Calculated properties

Compound	Symmetry	System	Method	Remark	Result
MnRhIrO6	P-31c, no. 163	-	r2SCAN+U	-	relative change in magnetic moment per unit volumetric strain, (dM/M)/(dV/V) 1.59; bulk modulus (K) 101 GPa
Ag3AsS4	I-42m, no. 121	-	GGA-PBEsol	-	polycrystalline shear modulus in the Voigt-Reuss-Hill approximation 14.32 GPa; aggregate Young's modulus Y (VRH) 40.01 GPa; elastic stiffness constant C11 77.22 GPa; elastic stiffness constant C12 58.42 GPa; elastic stiffness constant C13 59.18 GPa
FePd7	I4/mmm, no. 139	-	r²SCAN	-	lowest formation energy of an AB + BA antisite defect pair 0.26 eV
MgPd3Au2	P-3m1, no. 164	-	r²SCAN	-	density of states N(E) averaged over approximately EF ± 0.2 eV 0.214 states/eV per atom
cinnabar-type HgSe	-	holes in the valence band	HSE06 + SOC	-	thermopower S with 1e+18 carriers/cm³ at 600 K 692 μV/K; thermopower S with 1e+19 carriers/cm³ at 600 K 494 μV/K; thermopower S with 1e+20 carriers/cm³ at 600 K 296 μV/K; thermopower S with 1e+21 carriers/cm³ at 600 K 114 μV/K
Ruddlesden–Popper Sr3V2O7	I4/mmm, no. 139	at p = 3 GPa	MS-B86bl	-	net spin moment 0.2 μB per atom
(11-21)-oriented ThNi2Al3 surface	P6/mmm, no. 191	without spin polarization	r²SCAN	-	WF 4.0 eV
WNi2	P6/mmm	-	HSE	-	calculated electronic band gap 0.0 eV
Si3C	P-4m2, no. 115	-0.8% (001) biaxial strain	M06-SX	-	calculated electronic band gap 0.0 eV
amorphous C57H43 at 1.825 g/cm³	-	-	r2SCAN+rVV10	a learned potential made the glass	300 K min. thermal conductivity (Cahill-Pohl) 1.9 W m⁻¹ K⁻¹; Cahill–Pohl κ_min in the high-temperature limit 3.1 W m⁻¹ K⁻¹; longitudinal sound speed cL 9.53 km/s; transverse elastic wave velocity 5.16 km/s
Ca2Mo3O8	P63mc	-	r2SCAN+U	-	Ca-projected mean phonon frequency 229 cm-1; Mo-projected mean phonon frequency 228 cm-1; O-projected mean phonon frequency 436 cm-1
TaSi3C4	P3m1	-	GFN1-xTB (tight binding)	-	density of states N(E) averaged over approximately EF ± 0.2 eV 0.355 states/eV per atom
HfTaN	C2/m, no. 12	-	r²SCAN	-	elastic stiffness constant C44 186 GPa; elastic stiffness constant C55 171 GPa; elastic stiffness constant C66 102 GPa; elastic stiffness constant C15 -4.1 GPa; elastic stiffness constant C25 24.2 GPa; elastic stiffness constant C35 -10.9 GPa
La2Ag2O5	C2/m	-	HSE	-	calculated electronic band gap 0.0 eV
YAgTe2	P3m1, no. 156	at a temperature of 300 K	r2SCAN+rVV10	-	heat-carrier mean free path (median) 24 nm; median phonon group velocity (heat-carrying modes) 1.5 km/s; κ-weighted median phonon relaxation time 12 ps
Cu4ZnAl	C2/m, no. 12	-	r²SCAN	metallic, and in good metals electrons carry most of the heat	B/G 3.72; compressional wave velocity 5.00 km/s; vt 2.23 km/s; Debye-averaged speed of sound 2.51 km/s; Debye temperature 325 K; amorphous limit of the lattice thermal conductivity 0.99 W m⁻¹ K⁻¹
YAl3N4	Cm	-	r2SCANh	without LO-TO splitting	highest optical phonon frequency at Γ 760 cm-1
CuMn3Cr2(PO4)6	P1, no. 1	-	r2SCAN+U	-	net spin moment 0.0 μB per atom
amorphous Hf85La15 oxide	-	-	r²SCAN	a learned potential made the glass	total dielectric constant (electronic + ionic) 18.774
P4/mmm BaNb4O6(001) on Fm-3m Au(111), fit 4	-	-	r2SCAN+rVV10	-	work of separation 1.26 J/m²; smallest cross-interface atomic separation 3.19 Å; V_CPD -4.09 eV
RbScCl4	Pbcn, no. 60	-	r2SCAN+rVV10	-	energy above the ground-state hull 39 meV per atom; cohesive energy 4.17 eV/atom; volumetric mass density 2.32 g cm⁻³
CoNi3	Pmmm	(012) surface, ending in CoNi3 over CoNi3	r²SCAN	-	perpendicular relaxation of the outermost nickel atoms away from the slab's central plane -0.02 Å; perpendicular relaxation of the outermost cobalt atoms away from the slab's central plane -0.06 Å
CaHf2TeO8	Cmmm, no. 65	-	r2SCAN shifted to the HSE06 gap	-	refractive index along the a axis at 589 nm 1.95; n (E ∥ b, λ = 589 nm) 1.93; index of refraction along c at a wavelength of 589 nm 2.02
CuSc7S5	Cmcm, no. 63	-	r²SCAN	-	bulk resistivity times mean free path along the axis where the product is largest 30.4 ×10⁻¹⁶ Ω m²
SrCu4Ga2	I4/mmm	(312) surface, slab: large	r²SCAN	-	fluorine adsorption energy calculated with the r²SCAN functional -2.361 eV
ZrZnAg	P4/nmm, no. 129	-	HSE	-	bulk modulus K 96 GPa
Rb2Tl3AgBr6	C2/m, no. 12	-	r2SCAN+rVV10	-	Bader volume averaged over Rb sites 28.2 Å^3; Bader volume averaged over Tl sites 33.7 Å^3; Bader volume averaged over Ag sites 22.1 Å^3; Bader volume averaged over Br sites 39.1 Å^3
Zn4N2BrI	R-3m, no. 166	-	GGA-PBEsol	-	atomic volume 15 Å³ per atom
Ga2SbAs	I-42d	Sb on Ga's site, in the growth that favours it most	r2SCAN+rVV10 with HSE06 band edges	-	defect formation energy at mid-gap 1.82 eV
KAsSeS	Cc	-	r2SCAN+rVV10	-	n-type DOS effective mass 2.3 mₑ; effective density of states at the conduction band edge at room temperature 8.8e+19 cm⁻³; ΔE to next CB 0.83 eV; effective mass (holes) 1.8 mₑ; mdh* 3.1 mₑ; hole effective density of states (Nv) at room temperature 1.4e+20 cm⁻³
Ca4Mg3FeSi8O24	P1, no. 1	-	r2SCAN+U	-	bulk modulus K 115 GPa
Pb5ZnSe6	C2/m, no. 12	-	GGA-PBEsol	-	ΔHf -0.5 eV/atom